crystal  space group  method  result
tetragonal Zn4BeS5  I-4m2  DFT (r2SCAN)  elastic stiffness C11 144 GPa; elastic stiffness C12 35.3 GPa; elastic stiffness C13 65.4 GPa; elastic stiffness C33 119 GPa; elastic stiffness C44 53.7 GPa; elastic stiffness C66 25.7 GPa
orthorhombic Sc2NiPtGa4  Amm2  DFT (r2SCAN)  elastic stiffness C11 167 GPa; elastic stiffness C12 117 GPa; elastic stiffness C13 74.6 GPa; elastic stiffness C22 215 GPa; elastic stiffness C23 73.1 GPa; elastic stiffness C33 218 GPa